Calculated properties

r2SCAN+rVV10 run on orthorhombic Cu2SnTe3(101)/orthorhombic Ca3SiO(110) junction (remark: this method failed a lab check: work of separation) finished: work of separation (WoS) = 1.44 J/m2
GGA-PBEsol run on Sr6GeN2 (space group C2/m) (remark: without LO-TO splitting) finished: top zone-centre optical mode = 349 cm-1
r2SCAN+U run on FeVF6 (space group R-3), 300 K finished: lattice thermal conductivity κ_L = 7.9 W/mK, phonon thermal conductivity of the isotopically pure crystal = 7.9 W/mK, κ_L at 100 nm grain size = 6.2 W/mK, lattice contribution to the thermal diffusivity = 2.9 mm²/s, isochoric heat capacity per unit volume = 2.75 MJ/(m³ K), heat-capacity-weighted anharmonic phonon linewidth as a percentage of frequency = 2.4
r2SCAN+D3(BJ) run on NbWS2Se2 (space group Pm) finished: unit cell dimension a = 5.732 Å, length of lattice vector b = 3.306 Å, c = 12.64 Å, theoretical density = 6.918 g/cm^3, mean nearest-neighbour (NN) spacing = 2.472 Å, conventional unit cell angle β = 90.54 degrees
optB88-vdW run on Mn4GaZn (space group Cmmm), in the Mn4GaAl lattice finished: density of states N(E) averaged over approximately E_F ± 0.2 eV = 0.931 states/eV per atom
AFQMC on cohesion (with the RPA's size correction) run on ZnIn2SnO6 (space group R3) finished: AFQMC cohesive energy = 4.47 eV per atom, fraction of the cohesive energy due to electron correlation = 44.7 %
r²SCAN run on EuRu2GeAs (space group I4mm) finished: absorptive part of the interband relative permittivity at 3 eV = 11, absorptive part of the interband relative permittivity at 5 eV = 8.1
r²SCAN run on ZrCoPdIn (space group F-43m) finished: σ_abs/V for a small spherical nanoparticle in water at λ = 400–700 nm = 14 μm²/μm³, σ_abs/V for a small spherical nanoparticle in water at λ = 700–1350 nm = 5.9 μm²/μm³
LDA run on CdCN2 (space group R-3m) (remark: doubtful) finished: harmonic average of the effective mass of holes over crystal directions = 0.779 m_0
r²SCAN run on LaPd4Ag (space group F-43m) finished: mean Bader basin volume V_Bader of La = 19.6 Å³, mean Bader basin volume V_Bader of Pd = 17.8 Å³, mean Bader basin volume V_Bader of Ag = 19.6 Å³
r²SCAN run on Pd4Ga3Al (space group R3) finished: unscreened intraband plasma energy = 4.48 eV, unscreened plasma energy (minimum over polarisation directions) = 4.37 eV, lowest plasmon energy = 13.82 eV, total solar absorptance of an opaque surface = 42 %, visible light transmittance of a 10 nm film = 19 %, spectral width of the indefinite-permittivity range = 0.00 eV
GGA-PBEsol run on Sr2Cu2SnGe3 (space group Amm2) (remark: without LO-TO splitting) finished: top zone-centre optical mode = 227 cm-1
LDA run on Mg5Se2Te3 (space group I-4m2), uniaxial strain ∥ [001]: +1.6% finished: theoretical band gap = 1.91 eV
r2SCAN+rVV10 shifted to the HSE06 gap run on Ba2YUS6 (space group P21/c) finished: zero-frequency electronic refractive index = 2.36, high-frequency relative permittivity = 5.58, real refractive index (589 nm) = 2.51, birefringence Δn at long wavelengths = 0.009, birefringence at a wavelength of 589 nm = 0.011, direct absorption onset at α = 1 μm⁻¹ = 3.16 eV
r²SCAN run on Rb2SrCr2O8 (space group R-3m) finished: cell volume per atom = 15.9 A^3/atom
r²SCAN run on La2CdO4 (space group Pnma) finished: modulus of elasticity in shear = 35 GPa, Young modulus = 95 GPa